Computed values

Formula & Space group & System & Theory & Remark & Result \\
\hline
CuNiGe3O8 & Cm & -2.25% biaxial strain in the (100) plane & r²SCAN+rVV10 & - & theoretical energy gap 1.18 eV \\
Ga2Zn2ScSr & #164 & - & r2SCAN & - & N(EF) 0.38 per eV per atom \\
Ta3LiO8 & #15 & - & r2SCAN & - & energy above the ground-state hull 0.0 meV atom⁻¹; atomisation energy per atom 7.05 eV per atom; volumetric mass density 8.18 g/cm^3; heat of formation with spin-orbit effects included -3.036 eV per atom \\
ZrCs2As2O6 & #164 & - & r2SCAN & - & EFG Vzz (O) 8.47 ×10²¹ V/m²; (Vxx − Vyy)/Vzz at the O site 0.08; O quadrupolar coupling constant CQ (absolute value) 5.25 MHz; highest-frequency O NQR line 1.57 MHz \\
Zr3FeIr2 & Cmmm & - & r2SCAN & - & Zr 4d contribution to N(EF) in states per eV per Zr atom 0.54; Fe 3d contribution to N(EF) in states per eV per Fe atom 0.47; Ir 5d contribution to N(EF) in states per eV per Ir atom 0.59 \\
GaPdSr2 & #160 & - & r²SCAN+rVV10 & - & energy above the ground-state hull 24 meV atom⁻¹; atomisation energy per atom 3.39 eV per atom; volumetric mass density 4.38 g/cm^3 \\
K2PdTe2 & Immm & - & r²SCAN+rVV10 & - & C11 76.1 GPa; C12 21.1 GPa; C13 9.8 GPa; C22 43.3 GPa; C23 13.5 GPa; C33 43.2 GPa \\
Y2TiIr3Si4 & P-4m2 & - & r2SCAN & - & V/N 17.1 Å³ per atom \\
nickelous sulfate & #63 & - & PBE+D3 & D3 may have made this false & theoretical minimum direct band gap 1.29 eV \\
PdGa2Sn & P21/m & 119Sn Mössbauer spectrum & r2SCAN & - & Sn isomer shift relative to CaSnO3 or SnO2 2.37 mm/s; Mössbauer quadrupole splitting of tin 0.87 mm/s; EFG Vzz (Sn) -10.1 ×10²¹ V/m²; (Vxx − Vyy)/Vzz at the Sn site 0.48 \\
glassy Al2HfO5 & - & N substitutional on O, avg. over sites, EF = 0 at the VBM, N2 and O2 molecule references & r2SCAN & the same calculation in HSE06 failed its lab check; a learned potential made the glass & formation energy E^f[X^q] at q = +1 4.75 eV; formation energy E^f[X^q] at q = 0 5.40 eV; formation energy E^f[X^q] at q = -1 6.74 eV \\
TiCrCN & #160 & P = 7.5 GPa & r2SCAN & - & V/N 9.2 Å³ per atom \\